Calculated properties

At the DFT-r2SCAN level, a He interstitial (He_i) in yttrium carbonate [Amm2, no. 38] shows a change in total magnetic moment of the cell on adding one He atom of 0.00 μ_B.